the study of doping limits (r2SCAN, against HSE06's band edges) gives SrWN3 (P1) a depth of the n-type pinning level below the bottom of the conduction band of -0.45 eV, a VBM-referenced Fermi energy at the hole-doping limit of 1.53 eV and a larger of the n-type and p-type doping limits of 1.53 eV.

r2SCAN+rVV10 predicts that C32H34N2O2S2 (P-1) has an E_f of -0.11 eV atom⁻¹.

hybrid DFT (HSE06) gives β-As2Te3 a calculated smallest direct gap of 0.56 eV, a bandgap calculated with spin–orbit coupling (SOC) of 0.40 eV and a calculated smallest same-k valence-to-conduction gap with SOC of 0.42 eV. When As2Te3 (C2/m) is measured, the band gap is 1.0 eV (298 K). When As2Te3 (monoclinic, C2/m) is measured, the band gap is 1.0 eV (0 K).

DFT (r2SCAN) gives La4ScGa5 (P4/mmm) a reflectivity at 450 nm of 60 %, a reflectivity at 550 nm of 62 %, a reflectivity at 633 nm of 60 % and a reflectivity at 650 nm of 61 %.

DFT (r2SCAN) predicts that Rb3PtH5 (P4/mbm) has an average volume of rubidium atoms by Bader partitioning of 28.9 Å3, an average volume of platinum atoms by Bader partitioning of 31.5 Å3 and an average volume of hydrogen atoms by Bader partitioning of 12.0 Å3.

r2SCAN+rVV10 shifted to the HSE06 gap gives Cs2PdSe2 (Immm) a static refractive index n(0) of 2.40, an ion-clamped dielectric constant of 5.75, an optical constant n at 589 nm of 2.67, a zero-frequency electronic birefringence Δn(0) of 0.635, a Δn(589 nm) of 0.995 and an E_onset (direct absorption, α = 1/μm) of 2.57 eV.

DFT (r2SCAN) predicts that the (310) surface of Ti2AgBe2 (P4/mbm) has a work function Φ of 4.29 eV.

HSE06 + spin-orbit coupling gives AlAs0.625Sb0.375/In0.8125Al0.1875As on GaP0.25Sb0.75(001) a conduction band lineup (In0.8125Al0.1875As measured from AlAs0.625Sb0.375) of -0.733 eV, a valence band lineup (AlAs0.625Sb0.375 measured from In0.8125Al0.1875As) of 0.016 eV, a calculated energy gap of AlAs0.625Sb0.375 of 1.454 eV and a calculated energy gap of In0.8125Al0.1875As of 0.737 eV.